We ran PET-OMat-S+D3(BJ) (machine-learned potential) on ScSb3Se4Te2 (Pm, no. 6) and found that its unit cell volume is 276.6 Å³ and its number of atoms in the cell is 10.

We ran r²SCAN+U+rVV10 on LiFe2O3 (P2, no. 3) and found that its unit cell volume (Z = 2) is 113.8 Å³.